First-principles data

compound, space group, system, functional, remark, result
C12H15NO2, P21, -, r2SCAN+rVV10, -, CBM effective mass 4.40 mₑ
monoclinic AgCu3Se2, No. 12, -, r2SCAN, -, imaginary part of the interband dielectric function at 3 eV 8.9; imaginary part of the interband dielectric function at 5 eV 8.9
cubic PtBe5, No. 216, electrons, r2SCAN+SOC, "The undoped crystal's own electrons and holes change the coefficient by 10 μV/K or more up to 10¹⁹ per cm³ at 300 K, up to 10²⁰ at 600 K and up to 10²¹ at 900 K, and the second set's often at heavier doping and lower temperature too. Those values, of which some even have their sign reversed, hang on the gap, and on giving electrons and holes the same relaxation time. HSE06 gives these bands a gap of 0.31 eV", "S (600 K, doping 1e+18 cm⁻³) 93 uV/K; S (600 K, doping 1e+19 cm⁻³) 75 uV/K; S (600 K, doping 1e+20 cm⁻³) -98 uV/K; S (600 K, doping 1e+21 cm⁻³) -132 uV/K"
monoclinic Sr3Ag2Sn7, No. 10, -, r2SCAN, -, optical reflectivity R at 450 nm 57 %; optical reflectivity R at 550 nm 58 %; optical reflectivity R at 633 nm 64 %; optical reflectivity R at 650 nm 65 %
La3Al2Si4, C2/m, -, r2SCAN, -, bulk resistivity times mean free path along the axis where the product is largest 27.0 ×10⁻¹⁶ Ω m²
Bi2Se3, C2/m, "Bi on Se's site, site 4i at 0.43 0 0.14", r2SCAN+rVV10 with HSE06 band edges, -, donor level (+/0) above E_v 0.84 eV; donor level (+/0) below E_c 0.00 eV
Na3TlI4, Cmmm, -, HSE06, -, theoretical bandgap 3.93 eV
orthorhombic ordered Mg0.2Zn0.8S, No. 36, -, r2SCAN, -, heat of formation -1.11 eV per atom
orthorhombic CaAgSb, No. 62, "(101)-oriented surface, Sb-terminated, with Ca beneath", r2SCAN, -, perpendicular relaxation of the outermost antimony atoms away from the slab's central plane 0.04 Å
trigonal Cs2NiPuO6, No. 164, -, r2SCAN+U, -, number of electrons in occupied 5f states per Pu atom 4.8; mean energy of the filled plutonium 5f states measured from the valence band edge -2.19 eV; number of electrons in occupied 2p states per O atom 4.6; mean energy of the filled oxygen 2p states measured from the valence band edge -2.32 eV
In2O3, C2/m, -, PBEsol, doubtful, ε(0) 23.3
orthorhombic Sr3CuGe2, No. 62, -, r2SCAN, -, N(E_F) 0.59 per eV per atom